{"formula": "PS₂Se₂Y", "sg": "P1̄", "xc": "r2SCAN+rVV10", "E_hull [meV per atom]": 22, "cohesive energy per atom [eV/atom]": 4.33, "density [g/cm³]": 3.66}
{"formula": "AlZrBr7", "sg": "Pc", "xc": "r2SCAN+rVV10", "E_hull [meV per atom]": 34, "cohesive energy per atom [eV/atom]": 3.63, "density [g/cm³]": 3.50}